DFT results

compound	space group	functional	remark	result
ZnBe2Si3N6	C222	r2SCAN meta-GGA	-	total magnetic moment per formula unit 0.00 μB
trigonal NaNbSSe	P3m1	r2SCAN meta-GGA	-	net magnetic moment 0.00 μB per formula unit
hexagonal Ga2MgMn6Sn4	P6/mmm	DFT (PBE)	another spin order may be lower	magnetic moment 14.68 μB per formula unit
tetragonal H2NaPd2	I4/mmm	r2SCAN meta-GGA	-	total magnetic moment 0.00 μB/formula unit
monoclinic Gd2In2SSe5	Cm	HSE06+D3(BJ)	another spin order may be lower	net magnetic moment per formula unit 14.0 μB
hexagonal Ni2TeY2	P-6m2	r2SCAN meta-GGA	-	net moment 0.9 μB per formula unit
monoclinic CoCr2Te4	C2/m	r2SCAN meta-GGA	-	total spin moment per formula unit 7.45 μB
monoclinic Mn2MoP12	C2/c	DFT (PBE)	-	net moment 0.00 μB per formula unit
rhombohedral Mn5S2Te3	R3m	r2SCAN meta-GGA	not the ground state	net magnetic moment 25.00 μB/formula unit
tetragonal BaGaInO4	I-4	r2SCANh	-	net magnetic moment 0.00 μB/formula unit
rhombohedral Cl18KNaNb6Sr	R3	HSE06 hybrid DFT	-	total magnetic moment 0.00 μB/formula unit
rhombohedral AgLaO2	R-3m	r2SCANh	-	total magnetic moment per formula unit 0.00 μB
trigonal AlFeNP	P3m1	PW91	not the ground state	total spin moment per formula unit 3.70 μB
rhombohedral InMo3Re3Te8	R3	r2SCAN+rVV10	-	total spin moment per formula unit 0.00 μB
monoclinic N2O2S2Se	C2/c	r2SCAN+D4	-	total spin moment per formula unit 0.00 μB
rhombohedral BrEu2P	R-3m	DFT (PBEsol)	-	magnetic moment 13.89 μB per formula unit
hexagonal As5Ca2CsCu9	P-6m2	DFT (PBEsol)	-	total magnetic moment 0.00 μB per formula unit
tetragonal Co2Ni3Se8Zn3	P-4	r2SCAN meta-GGA	-	net magnetic moment 0.00 μB/formula unit
rhombohedral AsP3Y4	R-3m	r2SCANh	-	total magnetic moment per formula unit 0.00 μB
orthorhombic CdHg2STe2	Cmc2_1	SCAN	-	total spin moment 0.00 μB/formula unit
tetragonal CrCuPt2	P4/mmm	DFT-LDA	-	magnetic moment 0.00 μB per formula unit
La5YMg4	P4/mmm	r2SCAN meta-GGA	-	net moment 0.73 μB/formula unit
cubic Cd2O7Ta2	Fd-3m	r2SCAN meta-GGA	-	magnetic moment 0.00 μB per formula unit
rhombohedral Bi2Si2Zn	R-3m	r2SCAN+rVV10	-	magnetic moment 0.00 μB per formula unit
tetragonal Be2CaN2	I4/mcm	r2SCAN+rVV10	-	net moment per formula unit 0.00 μB
tetragonal H7Mg2Tc	I4/mmm	r2SCAN meta-GGA	the magnetic order is undecided	total magnetic moment per formula unit 0.73 μB
Bi2O2ICl	P4mm	r2SCAN+rVV10	-	net magnetic moment 0.00 μB/formula unit
orthorhombic Co6Mn	Cmcm	MS2	another spin order may be lower	magnetic moment per formula unit 10.88 μB
tetragonal AlO4Pt	I4_1md	r2SCAN meta-GGA	-	net moment per formula unit 1.00 μB
Mn2OF2	P-3m1	r2SCAN+rVV10	-	net moment 0.00 μB/formula unit
tetragonal AgAs4CdRb	I-4m2	r2SCAN+rVV10	-	magnetic moment 0.00 μB per formula unit
monoclinic Al2O11Te4	P2_1/c	HSE06 hybrid DFT	-	total magnetic moment 0.00 μB/formula unit